Y3ScB8 [No. 191]
functional: r2SCAN
unit-cell volume (12 atoms): 139.9 Å³

Li2AgYBr6 [No. 5]
functional: r2SCAN+rVV10
unit cell volume: 530.8 Å³
number of formula units Z: 2

MoP [P-6m2]
functional: r2SCAN
unit cell volume: 28.83 Å³
number of formula units Z: 1
volume per atom: 14.41 Å³

TiPt3Al2 [No. 164]
functional: r2SCAN
unit cell volume (12 atoms): 180.2 Å³

ErAG (Er3Al5O12)
functional: LDA
unit-cell volume (160 atoms): 1645 Å³

L12 Mn3Ir [No. 221]
functional: revPBE
cell volume: 51.40 Å³
number of atoms in the cell: 4

InB3P4 [R3m]
functional: PET-OMAD-S (machine-learned potential)
conventional cell volume (hexagonal axes): 344.8 Å³
number of formula units Z: 3

AgGaSi [F-43m]
functional: PBE
cell volume (12 atoms): 229.7 Å³

NiVTe2 [P-3m1]
functional: r2SCAN+rVV10
unit cell volume: 83.36 Å³
number of formula units Z: 1

Ca26GeS27 [No. 225]
functional: r2SCAN
unit cell volume (216 atoms): 4962 Å³

Ti3AlN [Pm-3m]
functional: r2SCAN
volume of the conventional unit cell: 69.45 Å³
number of formula units Z: 1

Ag3Cu3Al2 [Pm]
functional: PBEsol
cell volume (8 atoms): 113.8 Å³

V4Ge2C [No. 55]
functional: r2SCAN
conventional cell volume: 179.3 Å³
number of formula units Z: 2

ScAl3N4 [P-43m]
functional: MACE-MPA-0 (machine-learned potential)
volume of the conventional unit cell: 92.82 Å³
number of formula units Z: 1

ZnSe [No. 160]
functional: r2SCAN
cell volume (hexagonal axes, Z = 18): 818.6 Å³
volume per atom: 22.74 Å³

CaLaGaSi [Amm2]
functional: PET-OMat-S (machine-learned potential)
unit cell volume (8 atoms): 209.3 Å³